DFT results

ordered AgTe<sub>0.25</sub>Se<sub>0.25</sub>S<sub>1.5</sub> (Cm) (element: S) was studied in r2SCAN meta-GGA, where its average S 2p3/2 screening shift equals 0.22 eV.